Calculated properties

formula & symmetry & theory & paramagnetic Curie–Weiss temperature [K] \\
\hline
WHfCa2O6 & P21/c, no. 14 & r2SCAN+U & -29 \\
BaNi(CO3)2 & R-3 & r2SCAN+U & -21 \\
GdCu3O6H6Cl3 & P-3m1, no. 164 & r2SCAN+U & -2.8 \\
SnCo3O8 & P63mc, no. 186 & r2SCAN+U & 15 \\
Ni3OF5 & P21, no. 4 & r2SCAN+U & 110 \\
BaHgNiF6 & P-31c & r2SCAN+U & -0.48 \\
Ga3Co4Sc & P4/mmm, no. 123 & DFT-r2SCAN & -305 \\
FeMg3O4 & P21/m, no. 11 & r2SCAN+U & -62 \\